Simulation summary

compound, symmetry, case, theory, remark, energy of the pair relative to the two isolated defects [eV]
Ag9PdCu6, Pm, dopants close together, SG4, doubtful: it includes the strain energy of another functional's geometry, 0.136
Hf7PdN8, Cm, far configuration, PET-OMat-S (machine-learned potential), doubtful: a label or description may not fit the structure that was computed, -0.368